First-principles data

Task: estimate the SevenNet-0 (machine-learned potential) result for cubic double perovskite strontium chromium rhenium oxide.
Answer: volume of the unit cell (Z = 4) 498.8 Å³

Task: estimate the PBEsol result for Ba5Bi2OSe in P4/mmm.
Answer: volume of the unit cell 329.3 Å³ and number of formula units Z 1

Task: estimate the r²SCAN result for Li2TiTeO6 in R3.
Answer: volume of the unit cell (hexagonal axes) 295.0 Å³ and number of formula units Z 3

Q: What does r²SCAN give for GaBP2O8 in I-4?
A: The volume of the unit cell (Z = 4) is 598.1 Å³ and the volume per atom is 12.46 Å³.

Q: What does PET-MAD-S 1.6 (machine-learned potential) give for L12 Pt3Sn?
A: The volume of the unit cell is 64.86 Å³ and the number of atoms in the cell is 4.

Q: What does PBEsol give for Si4Ge3Sn in Pm?
A: The volume of the unit cell is 180.7 Å³ and the number of atoms in the cell is 8.

Task: estimate the optB88-vdW result for Mg3Ca intermetallic in Fm-3m.
Answer: volume of the unit cell 410.2 Å³, number of atoms in the cell 16 and volume per atom 25.64 Å³

Task: estimate the r²SCAN result for Ga8N2As3PSb2 in C2.
Answer: volume of the unit cell 644.7 Å³ and number of atoms in the cell 32

Task: estimate the r²SCAN result for SrInRhO4 in P21/c.
Answer: volume of the unit cell (Z = 8) 692.7 Å³

Task: estimate the SevenNet-l3i5 (machine-learned potential) result for the barium tin titanium oxide BaSnTi2O6 in I4mm.
Answer: volume of the unit cell (Z = 2) 298.3 Å³ and volume per atom 14.92 Å³

Task: estimate the vdW-DF3-opt2 result for Pd3P2S8 (palladium thiophosphate) in P-3m1.
Answer: volume of the unit cell (Z = 1) 295.1 Å³

Task: estimate the SevenNet-0 (machine-learned potential) result for the hafnium niobium nitride HfNbN2 in P-3m1.
Answer: volume of the unit cell (Z = 2) 90.78 Å³ and volume per atom 11.35 Å³

Task: estimate the r²SCAN result for SrTiF6 (strontium fluorotitanate) in Fm-3m.
Answer: volume of the unit cell 631.8 Å³ and number of atoms in the cell 32

Q: What does PET-OMat-S (machine-learned potential) give for the titanium cobalt germanide TiCo2Ge in Fm-3m?
A: The volume of the unit cell is 199.1 Å³, the number of formula units Z is 4 and the volume per atom is 12.44 Å³.

Q: What does LDA give for Ga5PSb4 in R3m?
A: The volume of the unit cell (hexagonal axes) is 784.2 Å³, the number of formula units Z is 3 and the volume per atom is 26.14 Å³.

Task: estimate the PBEsol result for the yttrium scandium indium nitride Y2ScInN4 in Pmm2.
Answer: volume of the unit cell 104.9 Å³ and number of formula units Z 1

Task: estimate the HSE06 result for Rb2CuBi intermetallic in Cmcm.
Answer: volume of the unit cell (16 atoms) 620.7 Å³

Q: What does r²SCAN give for Sc2RuGeSi in C2/m?
A: The volume of the unit cell is 349.4 Å³ and the number of atoms in the cell is 20.

Task: estimate the LDA result for Mn4Co8ZnIn3 intermetallic in Pm-3m.
Answer: volume of the unit cell 189.9 Å³, number of formula units Z 1 and volume per atom 11.87 Å³

Q: What does PBEsol give for Si2GeC in P-4m2?
A: The volume of the unit cell (Z = 1) is 59.57 Å³.

Q: What does r²SCAN give for the yttrium indium silicide Y2InSi2 in P4/mbm?
A: The volume of the unit cell is 217.7 Å³ and the number of formula units Z is 2.

Task: estimate the PBE result for the titanium zirconium molybdenum germanide Ti2ZrMoGe4 in C2/m.
Answer: volume of the unit cell 288.1 Å³, number of formula units Z 2 and volume per atom 18.01 Å³

Task: estimate the r2SCAN+rVV10 result for Ga7As5Se2I2 in Imm2.
Answer: volume of the unit cell 823.4 Å³, number of atoms in the cell 32 and volume per atom 25.73 Å³

Task: estimate the BEEF-vdW result for the scandium sulfide Sc3S2 in R-3m.
Answer: volume of the unit cell (hexagonal axes, Z = 3) 296.0 Å³

Q: What does r²SCAN give for InGaV2As4 in Amm2?
A: The volume of the unit cell is 392.4 Å³ and the number of atoms in the cell is 16.

Q: What does PBEsol give for Li2InAlS2Se2 in C2?
A: The volume of the unit cell is 360.5 Å³ and the number of formula units Z is 2.

Q: What does r²SCAN give for Ba2Ga3SiH3 in P3m1?
A: The volume of the unit cell is 171.3 Å³, the number of formula units Z is 1 and the volume per atom is 19.03 Å³.

Task: estimate the PBEsol result for CdHgSe2 in P3m1.
Answer: volume of the unit cell 115.6 Å³ and number of formula units Z 1

Task: estimate the PBE result for V11Ga2Al3 intermetallic in Cmm2.
Answer: volume of the unit cell 445.1 Å³, number of formula units Z 2 and volume per atom 13.91 Å³

Q: What does r²SCAN give for Be2Zn5Se2Te5 in R3m?
A: The volume of the unit cell (hexagonal axes, Z = 3) is 1061 Å³.

Task: estimate the BLYP result for the yttrium gold silicide Y3Au2Si in P4/mmm.
Answer: volume of the unit cell (6 atoms) 144.5 Å³ and volume per atom 24.09 Å³

Task: estimate the PET-OMAD-S (machine-learned potential) result for ThCr2Si2-type BaRh2As2 in I4/mmm.
Answer: volume of the unit cell (Z = 2) 207.5 Å³ and volume per atom 20.75 Å³